First-principles data

Ta6Mo5Zn (Immm); r2SCAN; ħω_p (intraband, unscreened): 4.41 eV; minimum unscreened plasma energy over polarizations: 4.07 eV; energy of the lowest plasmon mode: 23.01 eV; plasmonic quality factor −ε<sub>1</sub>/ε<sub>2</sub> at 633 nm: 0.04; percentage of solar radiation absorbed by an opaque slab: 37 %; visible light transmittance of a 10 nm film: 17 %
Sr<sub>3</sub>Pt<sub>4</sub>Ge<sub>4</sub> (Immm); r2SCAN; ħω_p (intraband, unscreened): 3.82 eV; minimum unscreened plasma energy over polarizations: 2.33 eV; energy of the lowest plasmon mode: 13.43 eV; plasmonic quality factor −ε<sub>1</sub>/ε<sub>2</sub> at 633 nm: 0.65; percentage of solar radiation absorbed by an opaque slab: 43 %